First-principles data

## Co3SiN4 [Pmn21]
r²SCAN results
cell volume V (16 atoms): 163.5 Å³

## HgAl2 [Fm-3m]
HSE06 results
volume of the conventional unit cell (Z = 4): 245.9 Å³
volume per atom: 20.50 Å³

## La4SnPbGe4 [P4/m]
PBEsol results
volume of the conventional unit cell: 258.2 Å³
number of formula units Z: 1

## LaV2Al20 [Fd-3m]
vdW-DF2 results
volume of the conventional unit cell (184 atoms): 3227 Å³

## MgAg2Cd [Fm-3m]
r²SCAN results
unit cell volume: 293.1 Å³
number of formula units Z: 4

## CaAg3Pd4O12 [Im-3]
r²SCAN results
conventional cell volume: 449.2 Å³
number of formula units Z: 2

## KAlSnPbO6 [R3]
PBEsol results
conventional cell volume (hexagonal axes): 383.0 Å³
number of atoms in the cell: 30

## Be12Hf13Te12 [Pmmn]
r²SCAN+rVV10 results
cell volume (74 atoms): 1514 Å³

## PuAs [Fm-3m]
HSE12s results
volume of the conventional unit cell (Z = 4): 209.0 Å³
volume per atom: 26.12 Å³

## In4NP2As [P3m1]
PET-OMAD-S (machine-learned potential) results
volume of the conventional unit cell (8 atoms): 187.6 Å³
volume per atom: 23.45 Å³

## PbSrTiSnO6 [P4/mmm]
MACE-MPA-0 (machine-learned potential) results
volume of the unit cell (20 atoms): 263.0 Å³

## ScGa2YN4 [Pmm2]
SOGGA results
unit-cell volume (8 atoms): 107.9 Å³

## W4GaSe8 [F-43m]
PET-MAD-S 1.6 (machine-learned potential) results
cell volume: 1071 Å³
number of atoms in the cell: 52

## hcp Fe [P63/mmc]
MEAM (force field) results
unit-cell volume: 23.52 Å³
number of atoms in the cell: 2

## SrScAgTe3 [Cmcm]
MACE-MPA-0+D3(BJ) (machine-learned potential) results
unit-cell volume (24 atoms): 665.4 Å³

## Ba2Fe2Al2H13 [P-6]
r²SCAN results
unit-cell volume: 196.7 Å³
number of atoms in the cell: 19
volume per atom: 10.35 Å³

## cubic lead hafnate [Pm-3m]
PBE results
unit cell volume: 71.96 Å³
number of formula units Z: 1
volume per atom: 14.39 Å³

## La2MgIr3As4 [P-4m2]
r²SCAN results
unit cell volume: 194.3 Å³
number of formula units Z: 1

## magnesium orthosilicate [R-3]
r²SCAN results
unit cell volume (hexagonal axes): 1564 Å³
number of formula units Z: 18

## W4Si3C [Fmm2]
r²SCAN results
unit cell volume (Z = 4): 442.5 Å³

## rubidium trisulfide [Cmc2_1]
r²SCAN+rVV10 results
volume of the conventional unit cell: 589.2 Å³
number of atoms in the cell: 20
volume per atom: 29.46 Å³

## Cs2CdSeSO6 [R3m]
r²SCAN results
volume of the conventional unit cell (hexagonal axes): 604.1 Å³
number of atoms in the cell: 33

## TiV2MoO10 [P2_1]
r²SCAN+U results
unit-cell volume: 427.3 Å³
number of atoms in the cell: 28
volume per atom: 15.26 Å³

## LiMnOCl [C2/m]
r²SCAN results
cell volume V (Z = 4): 213.1 Å³